Computed values

[r2SCAN meta-GGA] La3Cu2In7 [No. 65]: shear modulus G = 37.0 GPa, tensile modulus = 93.2 GPa, Poisson's ratio σ = 0.26, mass density = 7.35 g cm⁻³, bulk modulus under hydrostatic loading = 64.6 GPa, universal anisotropy index (5G_V/G_R + K_V/K_R − 6) = 0.10
[r2SCAN meta-GGA] MgMnO2 [No. 166]: shear modulus G = 89 GPa, tensile modulus = 227 GPa
[r2SCAN+rVV10] Y6Si2Te3S [No. 12]: shear modulus G = 46.1 GPa, tensile modulus = 114 GPa, Poisson's ratio σ = 0.23, mass density = 5.27 g cm⁻³, bulk modulus under hydrostatic loading = 71.5 GPa, universal anisotropy index (5G_V/G_R + K_V/K_R − 6) = 0.86
[DFT (PBEsol)] SrMg2 Laves phase: shear modulus G = 17 GPa, tensile modulus = 42 GPa
[r2SCAN meta-GGA] ZrAg5 [No. 12]: shear modulus G = 31.5 GPa, tensile modulus = 85.9 GPa, Poisson's ratio σ = 0.36, mass density = 9.67 g cm⁻³, bulk modulus under hydrostatic loading = 106 GPa, universal anisotropy index (5G_V/G_R + K_V/K_R − 6) = 1.5
[r2SCAN meta-GGA] Nd2RhSi3 [No. 191]: shear modulus G = 65.5 GPa, tensile modulus = 163 GPa, Poisson's ratio σ = 0.24, mass density = 6.37 g cm⁻³, bulk modulus under hydrostatic loading = 102 GPa, universal anisotropy index (5G_V/G_R + K_V/K_R − 6) = 0.23
[r2SCAN+rVV10] Ca4TeSe3 [R-3m]: shear modulus G = 34 GPa, tensile modulus = 84 GPa
[r2SCAN+rVV10] CuAu-ordered GaAlAs2 [No. 115]: shear modulus G = 46 GPa, tensile modulus = 115 GPa
[r2SCAN meta-GGA] Ca5Mn11BeZnP12 [No. 1]: shear modulus G = 42 GPa, tensile modulus = 102 GPa
[r2SCAN+rVV10] C20H20I3N4O2Re [No. 2]: shear modulus G = 3.7 GPa, tensile modulus = 9.8 GPa, Poisson's ratio σ = 0.34, mass density = 2.43 g cm⁻³, bulk modulus under hydrostatic loading = 9.9 GPa, universal anisotropy index (5G_V/G_R + K_V/K_R − 6) = 7.8
[r2SCAN meta-GGA] LaMgIrZn2 [No. 44]: shear modulus G = 31.5 GPa, tensile modulus = 82.9 GPa, Poisson's ratio σ = 0.32, mass density = 8.01 g cm⁻³, bulk modulus under hydrostatic loading = 74.9 GPa, universal anisotropy index (5G_V/G_R + K_V/K_R − 6) = 0.20
[DFT (PBEsol)] FeMo4S8 [No. 156]: shear modulus G = 36 GPa, tensile modulus = 86 GPa
[r2SCAN meta-GGA] Pd3Pt7 [C2/m]: shear modulus G = 60.1 GPa, tensile modulus = 166 GPa, Poisson's ratio σ = 0.38, mass density = 18.5 g cm⁻³, bulk modulus under hydrostatic loading = 240 GPa
[r2SCAN meta-GGA] Sc4SbS2 [No. 12]: shear modulus G = 39 GPa, tensile modulus = 98 GPa
[r2SCAN meta-GGA] sodium hexafluorophosphate [No. 225]: shear modulus G = 11.2 GPa, tensile modulus = 29.5 GPa, Poisson's ratio σ = 0.32, mass density = 2.39 g cm⁻³, bulk modulus under hydrostatic loading = 26.9 GPa, universal anisotropy index (5G_V/G_R + K_V/K_R − 6) = 6.1; vs expt.: density = 2.505 g/cm³ (cubic)
[r2SCAN meta-GGA] Ni7GaSb2As2 [I4/mmm]: shear modulus G = 56.4 GPa, tensile modulus = 147 GPa, Poisson's ratio σ = 0.31, mass density = 7.98 g cm⁻³, bulk modulus under hydrostatic loading = 128 GPa, universal anisotropy index (5G_V/G_R + K_V/K_R − 6) = 0.36
[r2SCAN meta-GGA] ZrAu4Ga2 [No. 166]: shear modulus G = 26.9 GPa, tensile modulus = 75.2 GPa, Poisson's ratio σ = 0.40, mass density = 13.1 g cm⁻³, bulk modulus under hydrostatic loading = 116 GPa, universal anisotropy index (5G_V/G_R + K_V/K_R − 6) = 0.31
[r2SCAN meta-GGA] YNi2Cu4 [No. 139]: shear modulus G = 50.7 GPa, tensile modulus = 136 GPa, Poisson's ratio σ = 0.34, mass density = 8.21 g cm⁻³, bulk modulus under hydrostatic loading = 143 GPa, universal anisotropy index (5G_V/G_R + K_V/K_R − 6) = 0.89
[r2SCAN meta-GGA] Y2CoPt3Si4 [No. 115]: shear modulus G = 63.5 GPa, tensile modulus = 168 GPa, Poisson's ratio σ = 0.32, mass density = 9.32 g cm⁻³, bulk modulus under hydrostatic loading = 159 GPa, universal anisotropy index (5G_V/G_R + K_V/K_R − 6) = 0.24
[r2SCAN meta-GGA] Mg2(BO3)F [No. 62]: shear modulus G = 64.6 GPa, tensile modulus = 167 GPa, Poisson's ratio σ = 0.29, mass density = 3.09 g cm⁻³, bulk modulus under hydrostatic loading = 130 GPa, universal anisotropy index (5G_V/G_R + K_V/K_R − 6) = 0.95
[r2SCAN meta-GGA] CuSc5S8 [No. 216]: shear modulus G = 27.9 GPa, tensile modulus = 75.1 GPa, Poisson's ratio σ = 0.34, mass density = 3.06 g cm⁻³, bulk modulus under hydrostatic loading = 79.6 GPa, universal anisotropy index (5G_V/G_R + K_V/K_R − 6) = 0.38
[r2SCAN+U] Bi16Ni7TiO48 [No. 12]: shear modulus G = 68 GPa, tensile modulus = 178 GPa
[r2SCAN meta-GGA] La2Y3 [No. 166]: shear modulus G = 21.9 GPa, tensile modulus = 53.4 GPa, Poisson's ratio σ = 0.22, mass density = 5.15 g cm⁻³, bulk modulus under hydrostatic loading = 31.5 GPa, universal anisotropy index (5G_V/G_R + K_V/K_R − 6) = 1.5
[r2SCAN+rVV10] HgGaGeSi4As3 [P1]: shear modulus G = 48 GPa, tensile modulus = 119 GPa